Simulation summary

crystal & space group & system & method & result \\
\hline
monoclinic CaMn$_{2}$Cl$_{6}$ & C2/m & - & r2SCAN+U+rVV10 & energy above the convex hull 20 meV/atom; volumetric mass density 2.76 g/cm3 \\
tetragonal Sr$_{2}$Sc$_{2}$O$_{5}$ & P4/mmm & valence-band holes & HSE06 + SOC & S (900 K, doping 1e+18 cm⁻³) 707 μV/K; S (900 K, doping 1e+19 cm⁻³) 508 μV/K; S (900 K, doping 1e+20 cm⁻³) 313 μV/K; S (900 K, doping 1e+21 cm⁻³) 143 μV/K \\